Simulation summary

| formula | space group | functional | result |
|---|---|---|---|
| tetragonal YCu$_{3}$Zn | I4mm | DFT-r2SCAN | worst-axis ρ$_{0λ}$ 11.8 ×10⁻¹⁶ Ω m² |
| tetragonal Cs$_{2}$Sc$_{2}$Sb$_{2}$S | I4/mmm | r2SCAN+rVV10 | worst-axis ρ$_{0λ}$ 233 ×10⁻¹⁶ Ω m² |
| rhombohedral Sc$_{3}$Ni$_{8}$Sb | R3m | DFT-r2SCAN | worst-axis ρ$_{0λ}$ 23.3 ×10⁻¹⁶ Ω m² |
| rhombohedral Ni$_{2}$IrPt$_{2}$ | R$\bar{3}$m | DFT-r2SCAN | worst-axis ρ$_{0λ}$ 17.8 ×10⁻¹⁶ Ω m²; spin polarization of the current 26 % |
| tetragonal Sr$_{2}$Cu$_{4}$GeSb$_{3}$ | P$\bar{4}$m2 | DFT-r2SCAN | worst-axis ρ$_{0λ}$ 36.8 ×10⁻¹⁶ Ω m² |
| tetragonal La$_{8}$Ge$_{5}$Sb | I$\bar{4}$ | DFT-r2SCAN | worst-axis ρ$_{0λ}$ 70.5 ×10⁻¹⁶ Ω m² |
| tetragonal Cr$_{3}$CoIr$_{4}$ | I4/mmm | DFT-r2SCAN | worst-axis ρ$_{0λ}$ 26.8 ×10⁻¹⁶ Ω m² |
| Ca2Ru2Si2B | C2/m | DFT-r2SCAN | worst-axis ρ$_{0λ}$ 41.1 ×10⁻¹⁶ Ω m² |